Computed values

Compound, Space group, Case, Theory, Average phonon linewidth-to-frequency ratio at room temperature from the r2SCAN Boltzmann transport equation with the mass of one element modified [%], Wave-like tunneling fraction of the lattice thermal conductivity at room temperature from the Boltzmann transport equation in r2SCAN with the mass of one element altered [%], "4-phonon to total scattering rate ratio τ_4ph⁻¹/τ_tot⁻¹ for heat-carrying modes with one element's mass rescaled (phonon BTE, r2SCAN, 300 K) [%]", "Phonon mean free path at 50% cumulative lattice thermal conductivity at room temperature (BTE, r2SCAN, one element's mass changed) [nm]"
Mn2CrSbO6, R3, "temperature: 300, mass of: Mn, mass: 300.0", "Boltzmann equation in r2SCAN, with Mn's mass set to 300", 1.46, 2.39, 13.4, 112.8